First-principles data

With r2SCAN+rVV10, we obtain for KZr2Te6 (space group Amm2) a nearest-neighbour Te–Te distance of 2.91 Å, a shortest Zr–Te bond length of 2.95 Å and a shortest K–Te bond length of 3.55 Å.
Calculations on V4SiC2 (space group Cmcm) with r²SCAN yield a mean atomic volume of 10.8 A^3/atom.
With r2SCAN+rVV10, we obtain for C2H8Cl5Hg2N (space group P21/c) a bulk modulus B of 14 GPa.
Calculations on Zn4As2P (space group Fd-3m) with r²SCAN yield a zinc electric field gradient (V_zz) of -7.53 ×10²¹ V/m², an EFG asymmetry (Zn) of 0.00, an unsigned quadrupole coupling constant (QCC) of Zn of 22.2 MHz, a highest nuclear quadrupole resonance frequency of zinc of 6.66 MHz, an arsenic electric field gradient (V_zz) of 7.93 ×10²¹ V/m² and an EFG asymmetry (As) of 0.00.
Calculations on β-aluminum titanate (space group Cmcm) with r²SCAN yield a band gap energy E_g at T = 300 K (r2SCAN) of 2.81 eV.
Calculations on PtFe4Ni3 (space group C2) (+4.5% axial strain along [100] at fixed cross-section) with r²SCAN yield a computed energy band gap of 0.00 eV.
Calculations on CeY3Pa4C8 (space group R-3m) with HSE yield a total magnetic moment per atom of 0.00 μB per atom.
With HSE, we obtain for Ba2Au4In3Bi (space group P-4m2) a computed energy band gap of 0.00 eV.
Calculations on Ba5Ru2O10 (space group P63/mmc) with r²SCAN yield an energy offset ΔE to the next same-spin valence band of 0.00 eV.
Calculations on ScGa3S6(01-12) (space group P31) with r²SCAN (remark: perhaps lowered by a distortion) yield a surface formation energy of 0.54 J/m2.
Calculations on Hf6NiPt (space group Pm-3) with r²SCAN yield a wavenumber of the lowest-lying optical phonon at the Brillouin zone centre (negative if imaginary) of 69.03 cm-1.
Calculations on C28H18N4O8Zn2 (space group P-1) with r2SCAN+rVV10 yield an average Bader volume of N of 12.7 Å3, an average Bader volume of H of 6.2 Å3, an average Bader volume of Zn of 10.9 Å3, an average Bader volume of C of 9.7 Å3 and an average Bader volume of O of 17.5 Å3.
With r2SCAN+rVV10, we obtain for U(C2O4)2·2H2O (space group C2/c) an elastic constant C46 of 4.0 GPa.
With r²SCAN, we obtain for La2Te4O11 (space group C2/c) an elastic constant C46 of -8.3 GPa.
With r²SCAN, we obtain for Cu2MgSiSe3S (space group Cm) (at 300 K) an a-axis phonon thermal conductivity κ_ph of 4.9 W/m·K, a lattice thermal conductivity along the b axis of 4.5 W/m·K and a κ_ph ∥ c of 4.7 W/m·K.
With r²SCAN, we obtain for Y2Co3P4 (space group P-4m2) an yttrium electric field gradient (V_zz) of 2.35 ×10²¹ V/m² and an EFG asymmetry (Y) of 0.58.